compound & space group & theory & remark & result \\
\hline
BiSnAu$_{2}$ & No. 59 & PET-MAD-S 1.6 (machine-learned potential) & - & unit-cell volume (8 atoms) 193.2 Å³; volume per atom 24.15 Å³ \\
simple cubic Bi & - & SCAN & - & unit-cell volume (1 atom) 33.89 Å³ \\
AlPt$_{2}$Mg & No. 225 & DFT-r2SCAN & - & unit-cell volume (Z = 4) 237.1 Å³ \\
Au$_{3}$GaSbBi & No. 11 & DFT-PBEsol & - & unit-cell volume 259.1 Å³; number of atoms in the cell 12 \\
Co$_{3}$SrO$_{6}$ & No. 5 & r²SCAN+U & - & unit-cell volume 238.2 Å³; number of atoms in the cell 20 \\
ZrSi$_{2}$ & No. 180 & mBEEF & - & unit-cell volume (9 atoms) 147.2 Å³ \\
AgCaTeF & No. 129 & PET-OMAD-S (machine-learned potential) & - & unit-cell volume 161.0 Å³; number of formula units Z 2; volume per atom 20.12 Å³ \\
NbTi$_{2}$C$_{2}$N & No. 107 & DFT-PBEsol & - & unit-cell volume (12 atoms) 121.5 Å³ \\
YSi$_{3}$ & No. 63 & PET-OMAD-S (machine-learned potential) & - & unit-cell volume (Z = 4) 294.5 Å³; volume per atom 18.41 Å³ \\
Ag$_{2}$CsF$_{3}$ & No. 71 & DFT-r2SCAN & - & unit-cell volume (12 atoms) 228.3 Å³ \\
chalcopyrite AlCuS$_{2}$ & - & HSEsol & - & unit-cell volume 290.4 Å³; number of atoms in the cell 16 \\
Li$_{8}$Au & No. 139 & DFT-r2SCAN & - & unit-cell volume (Z = 2) 317.7 Å³; volume per atom 17.65 Å³ \\
PbS$_{2}$ & No. 58 & DFT-HSE06 & - & unit-cell volume 169.4 Å³; number of formula units Z 2; volume per atom 28.24 Å³ \\
L12 Pt$_{3}$Fe & No. 221 & DFT-HSE06 & not the ground state & unit-cell volume (Z = 1) 58.93 Å³ \\
Au$_{2}$BaTe$_{2}$S$_{6}$ & No. 2 & r²SCAN+rVV10 & - & unit-cell volume 335.8 Å³; number of atoms in the cell 11 \\
wurtzite MgSe & - & DFT-PBEsol & - & unit-cell volume (Z = 2) 104.6 Å³ \\
In$_{2}$GeS$_{4}$ & No. 12 & r²SCANh & - & unit-cell volume (Z = 2) 311.5 Å³ \\
InAl4P2Sb3 & Cm & PET-MAD-S 1.6+D3(BJ) (machine-learned potential) & - & unit-cell volume 519.0 Å³; number of formula units Z 2; volume per atom 25.95 Å³ \\
Cr$_{23}$C$_{6}$ & No. 225 & AM05 & - & unit-cell volume 1131 Å³; number of formula units Z 4 \\
Zn$_{6}$Pt$_{3}$CuMg$_{2}$ & No. 44 & HSEsol & - & unit-cell volume (24 atoms) 375.8 Å³; volume per atom 15.66 Å³ \\
MgH$_{2}$ & No. 47 & DFT-r2SCAN & - & unit-cell volume (Z = 7) 254.5 Å³ \\
ReRuB2 & P-6m2 & DFT-r2SCAN & - & unit-cell volume 41.32 Å³; number of atoms in the cell 4 \\
TiGe & P213 & DFT-r2SCAN & - & unit-cell volume (8 atoms) 130.2 Å³ \\
InLiO$_{2}$ & No. 65 & PBEsol+D3(BJ) & - & unit-cell volume 206.3 Å³; number of atoms in the cell 16 \\
Hf$_{2}$SiO & No. 194 & DFT-HSE06 & - & unit-cell volume 116.1 Å³; number of formula units Z 2 \\
Pt$_{2}$MgP & No. 62 & DFT-r2SCAN & - & unit-cell volume 251.4 Å³; number of formula units Z 4; volume per atom 15.71 Å³ \\
Si$_{4}$Ge$_{3}$C & No. 215 & DFT-PBEsol & - & unit-cell volume 144.7 Å³; number of atoms in the cell 8; volume per atom 18.08 Å³ \\
Ti2Nb2C3N & Cmmm & PET-MAD-S 1.6 (machine-learned potential) & - & unit-cell volume 171.0 Å³; number of formula units Z 2; volume per atom 10.69 Å³ \\
Ta$_{2}$Hf$_{2}$C$_{2}$AsP & No. 160 & DFT-r2SCAN & - & unit-cell volume (hexagonal axes) 347.3 Å³; number of formula units Z 3 \\
Mg3LuTi2N3O3 & C2/m & SevenNet-0 (machine-learned potential) & - & unit-cell volume 251.7 Å³; number of atoms in the cell 24; volume per atom 10.49 Å³ \\
MoWS$_{3}$Se & No. 12 & r²SCAN+D3(BJ) & - & unit-cell volume 446.8 Å³; number of formula units Z 4 \\
K2CuO2 & I4/mmm & DFT-PBEsol & - & unit-cell volume (10 atoms) 192.6 Å³ \\